Ga2CsP5O16 (space group Pc)
functional: r2SCAN shifted to the HSE06 gap
direct absorption onset at α = 1 μm⁻¹: 7.66 eV
calculated absorption onset relative to the band gap: 0.94 eV
direct absorption onset at α = 10 μm⁻¹: 8.46 eV
direct-transition absorption coefficient α(589 nm): 0.00 per μm
photovoltaic efficiency limit of a 0.5 μm film from direct optical transitions: 0.0 %

4H-SiC with an amorphous Al0.5Si0.5O1.07N0.46 overlayer
functional: r2SCAN meta-GGA
remark: a learned potential made the glass
density of the dielectric: 2.552 g/cm³
insulator ε∞: 2.743

Mo2ZrN3 (space group P4/nmm)
functional: PET-OMat-S (machine-learned potential)
minimum optical phonon frequency ω_min at the Γ point (imaginary modes negative): -91.56 cm⁻¹

wurtzite ZnO (space group P63mc), silver at the zinc position (Ag_Zn)
functional: DD-RSH-CAM
spectral width of the emission at T = 300 K (e⁻ capture, initial q = 0): 0.60 eV

Zn5Se4S (space group R3m)
functional: r2SCAN + SOC
undoped electrical conductivity over relaxation time at 900 K: 6.2e-05 ×10¹⁸ per Ω m s

LiNp2I8 (space group P-1)
functional: r2SCAN+rVV10
cohesion energy: 3.32 eV atom⁻¹
calculated density: 5.32 g/cm³

Mo6CaS8 (space group R-3)
functional: r2SCAN meta-GGA
unscreened Drude plasma frequency ħω_p: 1.55 eV
lowest bare plasma energy over all polarisations: 1.48 eV
lowest plasmon frequency: 21.25 eV
solar absorptance of an opaque sample: 63 %
daylight transmittance of a 10 nm film: 26 %
hyperbolic window width: 0.00 eV

Nb2PmCs3O8 (space group P-3m1)
functional: r2SCAN shifted to the HSE06 gap
refractive index extrapolated to infinite wavelength: 1.80
ion-clamped dielectric constant: 3.24
real refractive index (589 nm): 1.83
optical anisotropy Δn in the long-wavelength limit: 0.033
birefringence value (Δn) at λ = 589 nm: 0.035
Abbe number Vd: 40

Pu2MgK2Se6 (space group C2/m)
functional: r2SCAN+rVV10 shifted to the HSE06 gap
calculated absorption onset relative to the band gap: 0.18 eV
direct absorption onset at α = 10 μm⁻¹: 1.60 eV
direct-transition absorption coefficient α(589 nm): 9.5 per μm
photovoltaic efficiency limit of a 0.5 μm film from direct optical transitions: 28.0 %

CuWTa2 (space group P4/mmm)
functional: r2SCAN meta-GGA
ε″ (interband, 0.5 eV): 47
ε″ (interband, 0.75 eV): 31
ε″ (interband, 1 eV): 29
ε″ (interband, 1.25 eV): 32
ε″ (interband, 1.5 eV): 32
ε″ (interband, 2 eV): 25

Sn2K2Se5O (space group P1)
functional: optB88-vdW
remark: doubtful: it includes the strain energy of another functional's geometry
formation enthalpy: -0.8 eV atom⁻¹

Ga2Sr2S5 (space group Pbca)
functional: r2SCAN meta-GGA
remark: without LO-TO splitting
maximum zone-center phonon frequency (no LO-TO splitting): 399 cm⁻¹

PdPtCu2 (space group R3m)
functional: r2SCAN meta-GGA
ε″ (interband, 0.5 eV): 45
ε″ (interband, 0.75 eV): 40
ε″ (interband, 1 eV): 35
ε″ (interband, 1.25 eV): 27
ε″ (interband, 1.5 eV): 23
ε″ (interband, 2 eV): 17

amorphous 72.8SnO2·15.6Ga2O3·11.6WO3
functional: r2SCAN+rVV10
remark: a learned potential made the glass
mass density (ρ): 6.30 g/cm³

LaCu2Zn3 (space group P6/mmm)
functional: r2SCAN meta-GGA
unscreened Drude plasma frequency ħω_p: 5.17 eV
lowest bare plasma energy over all polarisations: 4.99 eV
lowest plasmon frequency: 12.64 eV
localized surface plasmon resonance quality factor −ε1/ε2 at 633 nm: 0.54
solar absorptance of an opaque sample: 34 %
daylight transmittance of a 10 nm film: 29 %

W2Ag3Na3O6F6 (space group R-3)
functional: r2SCAN meta-GGA
calculated Eg^dir (with SOC): 2.93 eV